[vdW-DF-cx] Pt₄RhV₅ in No. 123: mean density of states in a window of roughly ±0.4 eV centred on EF = 0.879 states/eV per atom
[r²SCAN+SOC] Mg₂Pd₃Si in No. 166: mean density of states in a window of roughly ±0.4 eV centred on EF = 0.241 states/eV per atom
[WC] Al₂Ir₂NiPt in No. 99: mean density of states in a window of roughly ±0.4 eV centred on EF = 0.790 states/eV per atom
[GGA-PBEsol] La₃SrZn₂ in No. 123: mean density of states in a window of roughly ±0.4 eV centred on EF = 1.163 states/eV per atom